Within HSE06, LiNbWO6 in R3 is found to have a calculated least direct gap of 4.46 eV, a density of 5.95 g/cm³ and an energy above competing phases of 32 meV/atom.
Within a calculation of effective masses (r2SCAN on HSE06's structure, without spin-orbit coupling), Mg2ZnAs2 in P3m1 is found to have a hole mass in the lightest direction of 0.15 mₑ, a hole mass in the heaviest direction of 1.35 mₑ, a holes' distance to the next band at their edge of 0.15 eV, an electrons' least distance to the next band, among the states near their edge of 1.10 eV, a holes' least distance to the next band, among the states near their edge of 0.06 eV and a distance from the electrons' edge to the other spin's of 0.00 eV.
Na2TlAgF6 in R3 was studied in r2SCAN with spin-orbit coupling, where its spin splitting at the valence edge in r2SCAN equals 34 meV, its spin splitting at the conduction edge in r2SCAN equals 0.000 meV, its Rashba coefficient of the conduction edge in r2SCAN equals 0.01 eV Å and its valley splitting of the valence edge in r2SCAN equals 34 meV.
CoSe2Cl2 in P2/m was studied in HSE06+D3, where its formation energy equals -0.5 eV per atom.